DFT results

Calculations on CuAlSe<sub>2</sub> (101) on top of CuInS<sub>2</sub> (101), coincidence cell 3 with r²SCAN+rVV10 (remark: this method missed its lab check) yield a valence offset (film less substrate) of -0.29 eV and a conduction offset (film less substrate) of 0.88 eV.

With r²SCAN+rVV10 with HSE06 band edges, we obtain for F-43m ZnS(110) on R-3m NaHoS2(10-14) (remark: 4f levels left out) a valence offset (film less substrate) of 0.398 eV and a conduction offset (film less substrate) of 0.692 eV.

With r²SCAN+rVV10 with HSE06 band edges, we obtain for ZnSiO<sub>3</sub> (100) on top of InSe (0001) (P6<sub>3</sub>/mmc) a valence offset (film less substrate) of -1.30 eV and a conduction offset (film less substrate) of 3.13 eV.

Calculations on Ba<sub>4</sub>Ta<sub>2</sub>O<sub>9</sub> (0001) on top of Ba<sub>5</sub>Ta<sub>4</sub>O<sub>15</sub> (0001) with r²SCAN+rVV10 with HSE06 band edges yield a valence offset (film less substrate) of 0.159 eV and a conduction offset (film less substrate) of 1.41 eV.

Calculations on Pmc21 AlInN2(010) [wurtzite (10-10)] on P3221 SiO2(10-10) with r²SCAN+rVV10 with HSE06 band edges yield a valence offset (film less substrate) of 2.41 eV and a conduction offset (film less substrate) of -2.94 eV.

Calculations on SrBr<sub>2</sub> (001) on top of AgAlS<sub>2</sub> (101) with r²SCAN+rVV10 with HSE06 band edges yield a valence offset (film less substrate) of -1.04 eV and a conduction offset (film less substrate) of 1.28 eV.

Calculations on InSb (110) on top of CdZnTe<sub>2</sub> (100) [zincblende (110)] with r²SCAN+rVV10 (remark: not checked against measurements) yield a valence offset (film less substrate) of 0.63 eV and a conduction offset (film less substrate) of -0.60 eV.

With r²SCAN+rVV10 with HSE06 band edges, we obtain for R-3m CdCN2(01-12) on P42/mnm TiO2(101), fit 2 a valence offset (film less substrate) of 0.896 eV and a conduction offset (film less substrate) of 1.12 eV.

With r²SCAN+rVV10 with HSE06 band edges, we obtain for Sb<sub>2</sub>Te<sub>3</sub> (0001) on top of CsO (010) a valence offset (film less substrate) of 0.220 eV and a conduction offset (film less substrate) of -2.80 eV.

With r²SCAN+rVV10 with HSE06 band edges, we obtain for SrTiO<sub>3</sub> (110) on top of cubic La<sub>2</sub>O<sub>3</sub> (110) a valence offset (film less substrate) of -0.24 eV and a conduction offset (film less substrate) of -1.81 eV.

With r²SCAN+rVV10 with HSE06 band edges, we obtain for cubic ZrO<sub>2</sub> (110) on top of Nb<sub>2</sub>O<sub>5</sub> (100) a valence offset (film less substrate) of -0.17 eV and a conduction offset (film less substrate) of 0.71 eV.

Calculations on P4/nmm BiOBr(001) on Pm-3m SrTiO3(100) with r²SCAN+rVV10 with HSE06 band edges yield a valence offset (film less substrate) of -1.44 eV and a conduction offset (film less substrate) of -1.98 eV.

With r²SCAN+rVV10 with HSE06 band edges, we obtain for TiO<sub>2</sub> (112) (I4<sub>1</sub>/amd) on top of CaGeN<sub>2</sub> (001) a valence offset (film less substrate) of -2.30 eV and a conduction offset (film less substrate) of -2.72 eV.

Calculations on AgLaOS (001) on top of MgO (100), coincidence cell 2 with r²SCAN+rVV10 with HSE06 band edges yield a valence offset (film less substrate) of 2.10 eV and a conduction offset (film less substrate) of -2.20 eV.

With hybrid DFT (HSE06), we obtain for MgGeAs<sub>2</sub> (110) on top of AlGaAs<sub>2</sub> (100) [zincblende (110)] (remark: not checked against measurements) a valence offset (film less substrate) of -0.05 eV and a conduction offset (film less substrate) of -0.29 eV.

With r²SCAN+rVV10, we obtain for HgCdTe<sub>2</sub> (112) [zincblende (110)] on top of ZnSnSb<sub>2</sub> (110), coincidence cell 4 (remark: not checked against measurements) a valence offset (film less substrate) of -0.40 eV and a conduction offset (film less substrate) of -0.40 eV.